Computed values

Calculations on Sc vacancy in BaSc2Te4 in Pnma (site 4c at 0.06 0.25 0.39) with r2SCAN+rVV10 with HSE06 band edges (remark: further charges may be stable) yield a (+1/-1) defect level above the top of the valence band of 0.13 eV, a (+1/-1) defect level below the bottom of the conduction band of 0.91 eV, a (-1/-2) defect level above the top of the valence band of 0.27 eV, a (-1/-2) defect level below the bottom of the conduction band of 0.77 eV, a (-2/-3) defect level above the top of the valence band of 0.39 eV and a (-2/-3) defect level below the bottom of the conduction band of 0.65 eV.
With HSE06, we obtain for the point defect N_S in stannite CZSiS a (0/-1) defect level above the top of the valence band of 0.61 eV and a (0/-1) defect level below the bottom of the conduction band of 1.94 eV.
Calculations on the point defect Nᵢ in Ga₇BN₈ in Cm, monoclinic with r2SCAN with HSE06 band edges (remark: further charges may be stable) yield a (0/-1) defect level above the top of the valence band of 2.45 eV, a (0/-1) defect level below the bottom of the conduction band of 0.94 eV and a (-1/-3) defect level above the top of the valence band of 3.15 eV.
Calculations on the point defect V_F in SrY₂F₈ in C2/m, monoclinic (8j site at (0.19, 0.14, 0.57)) with r2SCAN with HSE06 band edges (remark: further charges may be stable) yield a (+1/0) defect level above the top of the valence band of 7.54 eV, a (+1/0) defect level below the bottom of the conduction band of 1.87 eV, a (0/-1) defect level above the top of the valence band of 8.19 eV and a (0/-1) defect level below the bottom of the conduction band of 1.22 eV.
Calculations on the point defect N_O in RbDyO₂ in R3̄m, rhombohedral with HSE06 (remark: 4f levels left out) yield a (0/-1) defect level above the top of the valence band of 2.42 eV and a (0/-1) defect level below the bottom of the conduction band of 2.66 eV.
Calculations on Br vacancy in Cu3P4S3Br3 in Pnma (site 8d at 0.2 0.05 0.84) with r2SCAN with HSE06 band edges yield a (+1/-1) defect level above the top of the valence band of 1.86 eV and a (+1/-1) defect level below the bottom of the conduction band of 0.85 eV.
With r2SCAN with HSE06 band edges, we obtain for the point defect F_O in Sr₂ZrO₄ in Pbam, orthorhombic (at (x, y, z) = (0.21, 0.05, 0), Wyckoff 4g) (remark: further charges may be stable) a (+1/0) defect level above the top of the valence band of 4.53 eV and a (+1/0) defect level below the bottom of the conduction band of 0.58 eV.
With r2SCAN with HSE06 band edges, we obtain for the point defect Cdᵢ in CdPdF₆ in R3̄, rhombohedral (remark: further charges may be stable) a (+2/+1) defect level above the top of the valence band of 2.42 eV, a (+2/+1) defect level below the bottom of the conduction band of 1.67 eV, a (+1/0) defect level above the top of the valence band of 3.73 eV and a (+1/0) defect level below the bottom of the conduction band of 0.35 eV.
With HSE06, we obtain for the (Ta_Hf + V_Hf) complex in ordered Hf₀.₅Zr₀.₅O₂ in Pc, monoclinic (modeled as an ordered alloy) a (-1/-3) defect level above the top of the valence band of 1.78 eV and a (-1/-3) defect level below the bottom of the conduction band of 3.81 eV.
With HSE06, we obtain for the (Be_In + N_P) complex in zinc-blende indium monophosphide in F4̄3m, cubic a (+2/-1) defect level above the top of the valence band of 0.18 eV and a (+2/-1) defect level below the bottom of the conduction band of 1.17 eV.
With HSE06, we obtain for interstitial H in AgCuIn2S4 in I-42m a (+1/0) defect level above the top of the valence band of 1.07 eV and a (+1/0) defect level below the bottom of the conduction band of 0.01 eV.
Calculations on Mg vacancy in MgS in F-43m with r2SCAN with HSE06 band edges yield a (-1/-2) defect level above the top of the valence band of 2.66 eV and a (-1/-2) defect level below the bottom of the conduction band of 1.87 eV.
With r2SCAN with HSE06 band edges, we obtain for the point defect Co_Zn in ZnSc₂O₄ spinel (remark: further charges may be stable) a (+2/+1) defect level above the top of the valence band of 0.99 eV, a (+2/+1) defect level below the bottom of the conduction band of 3.89 eV, a (+1/0) defect level above the top of the valence band of 1.78 eV, a (+1/0) defect level below the bottom of the conduction band of 3.10 eV, a (0/-1) defect level above the top of the valence band of 4.78 eV and a (0/-1) defect level below the bottom of the conduction band of 0.10 eV.
Calculations on the point defect Sbᵢ in CuPdSbS₃ in P2₁2₁2₁, orthorhombic with HSE06 yield a (+1/-1) defect level above the top of the valence band of 0.94 eV and a (+1/-1) defect level below the bottom of the conduction band of 0.40 eV.
Calculations on the (Mg_In + Sn_In) complex in bixbyite diindium trioxide with r2SCAN yield a (+1/0) defect level above the top of the valence band of -0.02 eV.
Calculations on the point defect Si_Ga in BaGaF₅ in P2₁2₁2₁, orthorhombic with HSE06 (remark: further charges may be stable) yield a (+1/0) defect level above the top of the valence band of 7.69 eV and a (+1/0) defect level below the bottom of the conduction band of 0.85 eV.
Calculations on the point defect F_O in ordered Mg₀.₇₅Zn₀.₂₅O in Pm3̄m, cubic (crystallographic site 3d, (x, y, z) = (0.5, 0, 0)) with r2SCAN with HSE06 band edges yield a (+1/0) defect level above the top of the valence band of 4.17 eV and a (+1/0) defect level below the bottom of the conduction band of 0.03 eV.
Calculations on the point defect V_Cs in Cs₂Te₃ in Cmc2₁, orthorhombic (crystallographic site 4a located at 0, 0.08, 0) with HSE06 (remark: further charges may be stable) yield a (+1/-1) defect level above the top of the valence band of 0.35 eV and a (+1/-1) defect level below the bottom of the conduction band of 0.82 eV.
With HSE06, we obtain for the point defect V_S in lapieite (CuNiSbS₃) (crystallographic site 4a located at 0.21, 0.13, 0.91) (remark: further charges may be stable) a (+1/0) defect level above the top of the valence band of 0.31 eV and a (+1/0) defect level below the bottom of the conduction band of 1.11 eV.
Calculations on the point defect Mo_Ta in 6H-Ba₄Ta₂O₉ in P6₃/m, hexagonal with r2SCAN with HSE06 band edges yield a (-2/-3) defect level above the top of the valence band of 5.56 eV and a (-2/-3) defect level below the bottom of the conduction band of 0.03 eV.
With HSE06, we obtain for F on O's site in AuAsO4 in C2/c (site 8f at 0.02 0.23 0.07) a (+1/0) defect level above the top of the valence band of 1.81 eV, a (+1/0) defect level below the bottom of the conduction band of 1.90 eV, a (0/-1) defect level above the top of the valence band of 3.05 eV and a (0/-1) defect level below the bottom of the conduction band of 0.67 eV.
With r2SCAN with HSE06 band edges, we obtain for Mg vacancy in Li2MgBr4 in Cmmm a (+2/+1) defect level above the top of the valence band of 0.65 eV, a (+2/+1) defect level below the bottom of the conduction band of 5.16 eV, a (-1/-2) defect level above the top of the valence band of 2.10 eV and a (-1/-2) defect level below the bottom of the conduction band of 3.70 eV.
Calculations on the point defect V_S in Ba₆Te₃SeS₂ in C2/m, monoclinic with DD-RSH-CAM (remark: further charges may be stable) yield a (+2/+1) defect level above the top of the valence band of 1.49 eV, a (+2/+1) defect level below the bottom of the conduction band of 1.38 eV, a (+1/0) defect level above the top of the valence band of 2.56 eV and a (+1/0) defect level below the bottom of the conduction band of 0.32 eV.
With r2SCAN with HSE06 band edges, we obtain for the point defect Li_Cd in Ag₂CdZn₃Ga₂S₈ in P1, triclinic (remark: further charges may be stable) a (0/-1) defect level above the top of the valence band of 0.40 eV and a (0/-1) defect level below the bottom of the conduction band of 2.27 eV.